{"formula": "hexagonal Ta4AlC3(0001) on top of orthorhombic BaPdS2(110)", "xc": "r2SCAN+rVV10 with HSE06 band edges", "remark": "this method failed a lab check: a barrier's change between two metals on one substrate", "electron barrier [eV]": 0.35, "hole barrier [eV]": 0.86}
{"formula": "tetragonal Ni3P(100) on top of tetragonal AlInP2(100) [zincblende (110)]", "xc": "r2SCAN+rVV10 with HSE06 band edges", "remark": "this method failed a lab check: a barrier's change between two metals on one substrate", "electron barrier [eV]": 1.16, "hole barrier [eV]": 1.03}
{"formula": "SiGe(100)–ZrZn interface", "xc": "r2SCAN with HSE06 band edges", "remark": "this method failed its lab check", "electron barrier [eV]": 0.46, "hole barrier [eV]": 0.58}
{"formula": "orthorhombic Cu2GeTe3(010) on top of tetragonal TeO2(101)", "xc": "r2SCAN+rVV10 with HSE06 band edges", "remark": "this method failed a lab check: a barrier's change between two metals on one substrate", "electron barrier [eV]": 1.53, "hole barrier [eV]": 2.59}
{"formula": "hexagonal Hf5Si3(0001) on top of tetragonal TlInSe2(100)", "xc": "r2SCAN+rVV10 with HSE06 band edges", "remark": "this method failed a lab check: a barrier's change between two metals on one substrate", "electron barrier [eV]": 0.161, "hole barrier [eV]": 0.788}
{"formula": "Pm-3m ScRh3(111) on P63/m Ca5P3O12F(0001)", "xc": "r2SCAN+rVV10 with HSE06 band edges", "remark": "this method failed a lab check: a barrier's change between two metals on one substrate", "electron barrier [eV]": 3.31, "hole barrier [eV]": 4.24}
{"formula": "Pm-3m TmIn3(100) on P42/mnm MgTa2O6(100)", "xc": "r2SCAN+rVV10 with HSE06 band edges", "remark": "this method failed a lab check: a barrier's change between two metals on one substrate; 4f levels left out", "electron barrier [eV]": 0.29, "hole barrier [eV]": 4.15}
{"formula": "cubic Au(110) on top of orthorhombic Sr2SnS4(010)", "xc": "r2SCAN+rVV10 with HSE06 band edges", "remark": "this method failed a lab check: a barrier's change between two metals on one substrate", "electron barrier [eV]": 2.11, "hole barrier [eV]": 1.47}
{"formula": "P4/mmm FeNi(001) on I222 Ag2BaSnS4(001)", "xc": "r2SCAN+rVV10 with HSE06 band edges", "remark": "this method failed a lab check: a barrier's change between two metals on one substrate", "electron barrier [eV]": 1.01, "hole barrier [eV]": 0.31}
{"formula": "Cu on InAlP2(110)", "xc": "r2SCAN with HSE06 band edges", "remark": "this method failed a lab check: a barrier's change between two contacts on one III–V crystal; this method failed a lab check: a barrier's change between two nitrides or other such compounds on Si or Ge", "electron barrier [eV]": 1.11, "hole barrier [eV]": 1.12}
{"formula": "tetragonal MoO2(100) on top of orthorhombic Sr3Sn2O7(100)", "xc": "r2SCAN+rVV10 with HSE06 band edges", "remark": "this method failed a lab check: a barrier's change between two metals on one substrate", "electron barrier [eV]": 3.19, "hole barrier [eV]": 0.937}
{"formula": "TaN(10-10) (P-6m2) on top of rhombohedral In6WO12(11-20)", "xc": "r2SCAN+rVV10 with HSE06 band edges", "remark": "this method failed a lab check: a barrier's change between two metals on one substrate", "electron barrier [eV]": 0.64, "hole barrier [eV]": 3.08}
{"formula": "trigonal Ta2C(0001) on top of cubic LiF(100), fit 2", "xc": "r2SCAN+rVV10 with HSE06 band edges", "remark": "this method failed a lab check: a barrier's change between two metals on one substrate", "electron barrier [eV]": 4.95, "hole barrier [eV]": 6.90}
{"formula": "ML h-BN contacted by Re(0001)", "xc": "r2SCAN+rVV10 with HSE06 band edges", "electron barrier [eV]": 2.074, "hole barrier [eV]": 3.547}
{"formula": "In(101) on MgO(110) (rock salt structure)", "xc": "r2SCAN+rVV10 with HSE06 band edges", "electron barrier [eV]": 2.81}
{"formula": "diamond(110)–ScB12 interface", "xc": "r2SCAN with HSE06 band edges", "remark": "this method failed its lab check", "electron barrier [eV]": 4.47, "hole barrier [eV]": 0.82}
{"formula": "interfacial Ni_W in WSi2(110)/Si(111)", "case": "1.95×10¹⁴ cm⁻²", "xc": "HSE06 hybrid DFT", "remark": "another sort of site lies lower; a lone dopant may differ; an idealized interface; the same calculation in r2SCAN failed its lab check", "electron barrier [eV]": 0.44, "hole barrier [eV]": 0.72}
{"formula": "Fddd TiSi2(001) on C2/m MnPS3(001)", "xc": "r2SCAN+rVV10 with HSE06 band edges", "remark": "this method failed a lab check: a barrier's change between two metals on one substrate", "electron barrier [eV]": 0.69, "hole barrier [eV]": 2.30}
{"formula": "tetragonal V8N(110) on top of cubic KMgH3(110)", "xc": "r2SCAN+rVV10 with HSE06 band edges", "remark": "this method failed a lab check: a barrier's change between two metals on one substrate", "electron barrier [eV]": 0.591, "hole barrier [eV]": 3.02}
{"formula": "tetragonal CoPt(100) on top of monoclinic Ga2Se3(010)", "xc": "r2SCAN+rVV10 with HSE06 band edges", "remark": "this method failed a lab check: a barrier's change between two metals on one substrate", "electron barrier [eV]": 1.19, "hole barrier [eV]": 0.865}
{"formula": "6H-SiC(0001)–HfB2 interface", "xc": "r2SCAN with HSE06 band edges", "remark": "this method failed its lab check", "electron barrier [eV]": 0.62, "hole barrier [eV]": 2.29}
{"formula": "TiAl3 on ZnO(10-10)", "xc": "r2SCAN with HSE06 band edges", "remark": "this method failed its lab check", "electron barrier [eV]": -0.08, "hole barrier [eV]": 2.58}
{"formula": "InAlP2(110)–NiGe interface", "xc": "r2SCAN with HSE06 band edges", "remark": "this method failed a lab check: a barrier's change between two contacts on one III–V crystal; this method failed a lab check: a barrier's change between two nitrides or other such compounds on Si or Ge", "electron barrier [eV]": 0.97, "hole barrier [eV]": 1.26}
{"formula": "a-Mg2Nd2O5 in contact with GaAs", "xc": "r2SCAN with hybrid band edges", "remark": "a learned potential made the glass; this method failed its lab check; 4f levels left out", "electron barrier [eV]": 1.772, "hole barrier [eV]": 2.231}
{"formula": "P63/mmc Hf3Al3C5(0001) on I4/m CsAgO(110)", "xc": "r2SCAN+rVV10 with HSE06 band edges", "remark": "this method failed a lab check: a barrier's change between two metals on one substrate", "electron barrier [eV]": -0.0486, "hole barrier [eV]": 2.78}
{"formula": "ML WSi2N4 contacted by AuIn2(111)", "xc": "r2SCAN+rVV10 with HSE06 band edges", "remark": "this method failed a lab check: a barrier's change between two contacts, against spectra", "electron barrier [eV]": 0.862, "hole barrier [eV]": 1.83}
{"formula": "Ag(111) on spinel-structured ZnGa2O4(001)", "xc": "r2SCAN+rVV10 with HSE06 band edges", "electron barrier [eV]": 1.20}
{"formula": "orthorhombic Ru2Si(100) on top of orthorhombic MgTi2O5(001)", "xc": "r2SCAN+rVV10 with HSE06 band edges", "remark": "this method failed a lab check: a barrier's change between two metals on one substrate", "electron barrier [eV]": 0.85, "hole barrier [eV]": 3.60}
{"formula": "Mo(110) on bixbyite-structured Y2O3(110)", "xc": "r2SCAN+rVV10 with HSE06 band edges", "electron barrier [eV]": 2.00}
{"formula": "Si(110)–Er3Si5 interface, with Ga segregated at the interface", "xc": "r2SCAN with HSE06 band edges", "remark": "this method failed its lab check; 4f levels left out", "electron barrier [eV]": 0.65, "hole barrier [eV]": 0.47}
{"formula": "cubic Al(111) on top of monoclinic Bi2O3(10-1), fit 3", "xc": "r2SCAN+rVV10 with HSE06 band edges", "remark": "this method failed a lab check: a barrier's change between two metals on one substrate", "electron barrier [eV]": 0.937, "hole barrier [eV]": 2.12}
{"formula": "ML α-In2Se3 (octahedral In down) contacted by Ti(10-11)", "xc": "r2SCAN+rVV10 with HSE06 band edges", "remark": "the sheet didn't stay whole; this method failed a lab check: a barrier's change between two contacts, against spectra", "electron barrier [eV]": 0.104, "hole barrier [eV]": 1.433}